First-principles data

r2SCAN+rVV10 run on BiRhI6 in C2, no. 5, -2.25% [100] uniaxial strain, lateral dimensions fixed finished: theoretical band gap = 1.18 eV
HSE06 run on Li3CuV4O12 in C2, no. 5 finished: theoretical band gap = 1.83 eV
r2SCAN run on Hf29TiO32N18 in Cm, no. 8 finished: theoretical band gap = 0.37 eV
HSE06 run on CsIn2TiBr6 in Cm, no. 8 finished: theoretical band gap = 1.15 eV
TASK run on Be2HgZn2Te5 in I-4m2, no. 119 finished: theoretical band gap = 2.06 eV
LDA run on ilmenite-type LiNbO3, [1-100], [11-20] shear strain component = +3% finished: theoretical band gap = 3.92 eV; vs experimental value: unstrained LiNbO3 (trigonal, R3c): band gap = 4.2 eV (single crystal)
mBEEF run on MnPt3O6 in Cmmm, no. 65 (remark: not the ground state; doubtful: the gap is so narrow that the bands may be crossed or inverted) finished: theoretical band gap = 0.11 eV
r2SCAN0 run on Na3ScO3 in Pm-3m, no. 221 finished: theoretical band gap = 4.62 eV
r2SCAN run on CaBi2O5 in C2/c, no. 15 finished: theoretical band gap = 0.16 eV
HSE06 run on C17H13BrO2Se in P-1, no. 2 finished: theoretical band gap = 3.36 eV
r2SCAN run on LiNbAs2O7 in P1, no. 1 finished: theoretical band gap = 3.35 eV
HSE06 run on Zn3MoN4 in Pmn2_1, no. 31 finished: theoretical band gap = 3.29 eV